Ge6SiC [P3m1], -0.75% biaxial strain in the (0001) plane; r²SCAN; strain normal to the (0001) plane: 0.241 %
MoCoPt2 [Cmcm]; r²SCAN-L (remark: doubtful: it includes the strain energy of another functional's geometry); energy of mixing from MoCo3 and MoPt3 in the P63/mmc structure: -0.855 meV/atom
PbSiAs2 [I-42d]; MS-B86bl; formation energy: 0.06 eV/atom
C8HKN4O2 [P21/c]; r²SCAN+rVV10; mean electron effective mass: 5.00 m_e
MgMnGeO4 [Imma]; r²SCAN+U; hole mass (along a): 2.3 m_e; hole mass (along b): 2.3 m_e; hole mass (along c): 29 m_e
Ba2CoTeO6 [Fm-3m], at 600 K; r²SCAN+U; frequency below which heat is carried in 100 nm grains (50%): 81 cm-1; frequency below which heat is carried in 100 nm grains (90%): 417 cm-1
In4S3 [Pnnm], at 300 K; r²SCAN+rVV10; frequency below which heat is carried (50%): 23 cm-1; frequency below which heat is carried (90%): 93 cm-1
Bi2IrO6 [Pc]; r²SCAN; nearest neighbours (Ir–O): 1.89 Å; nearest neighbours (Bi–O): 2.20 Å
BaMgPt2Ga2 [P-3m1]; r²SCAN; field gradient Vzz (Ba): -13.2 ×10²¹ V/m²; field gradient's asymmetry (Ba): 0.00; quadrupole coupling size (Ba): 75.1 MHz; highest NQR line (Ba): 37.5 MHz; field gradient Vzz (Mg): 1.05 ×10²¹ V/m²; field gradient's asymmetry (Mg): 0.00
La4AlGe [F-43m]; r²SCAN; electrons per atom (filled shells, La 5d): 2.1; band centre from the Fermi level (filled shells, La 5d): -1.30 eV; electrons per atom (filled shells, La 4f): 0.1; band centre from the Fermi level (filled shells, La 4f): -1.01 eV; electrons per atom (filled shells, Al 3p): 2.1; band centre from the Fermi level (filled shells, Al 3p): -1.63 eV
Y2Zr3Rh4 [P21/c]; r²SCAN; field gradient Vzz (Y): 4.03 ×10²¹ V/m²; field gradient's asymmetry (Y): 0.19
Rb5Te2Br2 [Cmce]; r²SCAN+rVV10; volume: 41.4 Å³/atom
Ba2Pd6AgGe [C2/m]; r²SCAN; field gradient Vzz (Ge): -13.0 ×10²¹ V/m²; field gradient's asymmetry (Ge): 0.27; quadrupole coupling size (Ge): 61.5 MHz; highest NQR line (Ge): 10.2 MHz
In2AlPBi2 [I-4m2]; r²SCAN+D4 (remark: doubtful: it includes the strain energy of another functional's geometry); formation energy: -0.08 eV/atom
amorphous Al2O3, Tl on Al's site; HSE (remark: this method failed its lab check; a learned potential made the glass; the carrier often lies away from the defect); standard deviation over sites of the transition level above valence band (+1/0): 0.31 eV
Li2InRhO4 [P2/m]; N12 (remark: doubtful: it includes the strain energy of another functional's geometry); formation energy: -1.42 eV/atom
MnPt5Se [P4/mmm]; r²SCAN; largest spin moment within a sphere: 4.20 μB
Mg2Zr2Hg [I4/mmm]; HSE12; lowest optical phonon at the zone centre (negative if imaginary): 88.86 cm⁻¹
Mn2FeGa7N10 [P-4m2], double counting: fixed, bands: r2scan, kelvin: 600; r²SCAN+DMFT at 600 K with a fixed double counting; magnetic ions' share of the states at the poorer edge of the gap by DMFT, taken as 0 if there is no gap or a wide band sets it: 0.00 %
CdSnSbP [I212121]; r²SCAN+rVV10; calculated band gap: 0.08 eV
DyCoSi [Pnma]; r²SCAN; mean Bader charge (Dy): 1.44 e; mean Bader charge (Co): -0.66 e; mean Bader charge (Si): -0.78 e
film of orthorhombic Pd2B(101) on tetragonal BaCu2O2(100); r²SCAN+rVV10 with HSE06 band edges (remark: this method failed a lab check: a barrier's change between two metals on one substrate); electron barrier: 1.63 eV; hole barrier: 0.955 eV
Na3HoCl6 [P21/c]; r²SCAN+rVV10; electrons per atom (filled shells, Ho 5d): 1.7; electrons per atom (filled shells, Cl 3p): 5.6; band centre from the valence band top (filled shells, Cl 3p): -1.08 eV
Ti2Ni3Rh3 [Pmmm]; r²SCAN; resistivity times mean free path along worst axis: 22.2 ×10⁻¹⁶ Ω m²; spin polarisation of current: -17 %